At the PBE level, TbHf2B6 [P6/mmm] shows a theoretical density of 10.04 g/cc, an energy relative to competing phases of 31 meV/atom and a D(EF) of 0.17 per eV per atom. At the r2SCAN level, LaAl4C3N [Cm] shows a theoretical density of 4.39 g/cc, an energy relative to competing phases of -2 meV/atom and an energy of cohesion of 5.70 eV/atom. According to PBE, F6GaTl3 [C2/c] has a theoretical density of 6.93 g/cc, an energy relative to competing phases of -19 meV/atom and an energy of cohesion of 3.72 eV/atom. At the PBE level, HHf2OSc2 [P-4m2] shows a theoretical density of 7.30 g/cc, an energy relative to competing phases of 140 meV/atom, an energy of cohesion of 5.42 eV/atom and a D(EF) of 0.66 per eV per atom.